DFT results

| Formula | Symmetry | Method | Remark | Magnetic moment [μB/formula unit] |
|---|---|---|---|---|
| strontium magnesium bismuth hydride SrMgBiH | R3̄m, no. 166 | DFT-PBEsol | - | 0.00 |
| lithium niobium telluride LiNb₂Te₄ | P3m1, no. 156 | optB86b-vdW | - | 0.00 |
| neodymium iron copper germanide NdFeCuGe₂ | I4̄m2, no. 119 | DFT-r2SCAN | 4f moments left out | 0.00 |
| PdSeS | P2₁/c, no. 14 | r2SCAN+rVV10 | - | 0.00 |
| yttrium nickel borocarbide | I4/mmm, no. 139 | DFT-r2SCAN | - | 0.00 |
| calcium magnesium molybdenum oxide Ca₂MgMoO₆ | R3, no. 146 | DFT-r2SCAN | - | 0.00 |
| Ge₃Sb₂As₄Te | R3m, no. 160 | vdW-DF3-opt2 | - | 0.00 |
| nickel zirconium tantalum oxide Ni₂Zr₃Ta₂O₁₃ | Cm, no. 8 | DFT-PBE | - | 1.04 |
| intermetallic Co₃Ir | Pm3̄m, no. 221 | DFT-PBEsol | - | 3.41 |
| Na₃ScGe₂Se₆ | P3̄1c, no. 163 | r2SCAN+rVV10 | - | 0.00 |
| indium uranium chloride InUCl₆ | R3̄, no. 148 | r2SCAN+U | - | 0.00 |
| Sr3Mn2O8 | Imm2 | r2SCAN+U | - | 4.00 |
| titanium chromium sulfide TiCr₂S₆ | C2/m, no. 12 | r2SCAN+rVV10 | another spin order may be lower | 4.47 |
| Eu2ZnSe3 | I4/mmm | DFT-PBE | another spin order may be lower | 13.53 |
| magnesium boride MgB₂₆ | P4̄n2, no. 118 | SCAN | - | 0.00 |
| calcium ruthenium lead oxide CaRuPb₂O₆ | R3̄, no. 148 | HISS | - | 2.0 |